Computed values

Task: estimate the linear response in r2SCAN result for cubic Mg4RhPd6As6 [Im-3m, no. 229] (spin-orbit: if heavy).
Answer: electron-phonon coupling λ 0.49

Q: What does DFT-PBEsol give for monoclinic K2TlInBr4 [P2/m, no. 10]?
A: The lowest optical phonon at the zone centre (negative if imaginary) is 25.90 cm⁻¹, the mean electronic relative permittivity is 3.712 and the long-wavelength refractive index (mean over directions) is 1.927.

Q: What does DFT-r2SCAN give for orthorhombic Ba2MgGa [Cmcm, no. 63]?
A: The field gradient Vzz (Ba) is 4.91 ×10²¹ V/m², the quadrupole coupling size (Ba) is 28.0 MHz and the highest NQR line (Ba) is 14.1 MHz.

Q: What does r2SCAN+rVV10 give for trigonal InTiTe2 [P-3m1, no. 164]?
A: The sizes of spin moments (with spin-orbit coupling, Ti) is 0.75 μB and the net spin moment (with spin-orbit coupling) is 0.80 μB per formula unit.

Task: estimate the PET-MAD-S 1.6 (machine-learned potential) result for orthorhombic CaIrInSn [Cmc21, no. 36] (under 2 GPa).
Answer: bulk modulus 82 GPa

Task: estimate the DFT-r2SCAN result for Mo2MnRu3Zn2 [Pn-3m].
Answer: formation energy -0.1 eV per atom

Q: What does Boltzmann equation in PET-MAD, on a structure that the potential relaxed and DFT didn't give for rhombohedral MgPtO3 [R-3, no. 148] (temperature: 300)?
A: The share of the lattice thermal conductivity that is tunnelling between modes at 300 K by the Boltzmann equation in a learned potential is 1.25 %, the share of the heat-carrying phonons' scattering that is by four-phonon collisions at 300 K by the Boltzmann equation in a learned potential is 5.2 %, the free path beyond which half of the heat is carried at 300 K by the Boltzmann equation in a learned potential is 62.9 nm, the lattice thermal conductivity along a at 300 K by the Boltzmann equation in a learned potential is 21.63 W/(m K), the lattice thermal conductivity along b at 300 K by the Boltzmann equation in a learned potential is 21.63 W/(m K) and the lattice thermal conductivity along c at 300 K by the Boltzmann equation in a learned potential is 12.46 W/(m K).

Q: What does DFT-r2SCAN give for CaY4S6 [Cmcm]?
A: The colour CIELAB (L*) is 44, the colour CIELAB (a*) is 20, the colour CIELAB (b*) is 2 and the colour CIELAB (C*) is 20.